[PBEsol] Lu₃ScPd₄ [Im3̄m], wavelength: 633, thickness: 10: volume-normalized absorption cross-section of a small spherical particle in water, averaged over λ = 700–1350 nm = 6.4 μm² per μm³, mean imaginary relative permittivity ε″ due to interband transitions in the 800–2500 nm range = 9.0
[PBEsol] SrCa₃Pd [Pm3̄m], wavelength: 633, thickness: 10: volume-normalized absorption cross-section of a small spherical particle in water, averaged over λ = 700–1350 nm = 6.9 μm² per μm³, mean imaginary relative permittivity ε″ due to interband transitions in the 800–2500 nm range = 30.0
[r2SCAN] ScRh₆Ir [Fm3̄m]: volume-normalized absorption cross-section of a small spherical particle in water, averaged over λ = 700–1350 nm = 1.8 μm² per μm³, volume-normalized absorption cross-section of a small spherical particle in water, averaged over λ = 400–700 nm = 10.6 μm² per μm³
[r2SCAN] Pt3Si [I4/mcm]: volume-normalized absorption cross-section of a small spherical particle in water, averaged over λ = 700–1350 nm = 4.0 μm² per μm³, volume-normalized absorption cross-section of a small spherical particle in water, averaged over λ = 400–700 nm = 12.1 μm² per μm³
[r2SCAN] ZrMoTc₂ [Fm3̄m]: volume-normalized absorption cross-section of a small spherical particle in water, averaged over λ = 700–1350 nm = 2.3 μm² per μm³, volume-normalized absorption cross-section of a small spherical particle in water, averaged over λ = 400–700 nm = 7.5 μm² per μm³
[r2SCAN] Zr₂InC MAX phase [P6₃/mmc]: volume-normalized absorption cross-section of a small spherical particle in water, averaged over λ = 700–1350 nm = 5.4 μm² per μm³, volume-normalized absorption cross-section of a small spherical particle in water, averaged over λ = 400–700 nm = 15.4 μm² per μm³
[r2SCAN] ScZr₃Ni₂ [Pmc2₁]: volume-normalized absorption cross-section of a small spherical particle in water, averaged over λ = 700–1350 nm = 4.6 μm² per μm³, volume-normalized absorption cross-section of a small spherical particle in water, averaged over λ = 400–700 nm = 12.0 μm² per μm³
[r2SCAN] Lu2PdZn [Fm-3m]: volume-normalized absorption cross-section of a small spherical particle in water, averaged over λ = 700–1350 nm = 5.6 μm² per μm³, volume-normalized absorption cross-section of a small spherical particle in water, averaged over λ = 400–700 nm = 32.9 μm² per μm³
[PBEsol] BaPtBi [P6̄m2], wavelength: 633, thickness: 10: volume-normalized absorption cross-section of a small spherical particle in water, averaged over λ = 700–1350 nm = 3.7 μm² per μm³, mean imaginary relative permittivity ε″ due to interband transitions in the 800–2500 nm range = 13.8
[r2SCAN] NaIrSn4 [I4/mcm]: volume-normalized absorption cross-section of a small spherical particle in water, averaged over λ = 700–1350 nm = 4.4 μm² per μm³, volume-normalized absorption cross-section of a small spherical particle in water, averaged over λ = 400–700 nm = 14.3 μm² per μm³
[r2SCAN] LuMgPdPt [F4̄3m]: volume-normalized absorption cross-section of a small spherical particle in water, averaged over λ = 700–1350 nm = 3.0 μm² per μm³, volume-normalized absorption cross-section of a small spherical particle in water, averaged over λ = 400–700 nm = 39.1 μm² per μm³
[r²SCAN+rVV10] Ti₂VAu [P4₂/mmc]: volume-normalized absorption cross-section of a small spherical particle in water, averaged over λ = 700–1350 nm = 3.5 μm² per μm³, volume-normalized absorption cross-section of a small spherical particle in water, averaged over λ = 400–700 nm = 15.8 μm² per μm³
[r2SCAN] Pd5AgP [P4/mmm]: volume-normalized absorption cross-section of a small spherical particle in water, averaged over λ = 700–1350 nm = 5.0 μm² per μm³, volume-normalized absorption cross-section of a small spherical particle in water, averaged over λ = 400–700 nm = 17.6 μm² per μm³
[r2SCAN] SrPd₂Si₂ [P4/nmm]: volume-normalized absorption cross-section of a small spherical particle in water, averaged over λ = 700–1350 nm = 4.1 μm² per μm³, volume-normalized absorption cross-section of a small spherical particle in water, averaged over λ = 400–700 nm = 38.6 μm² per μm³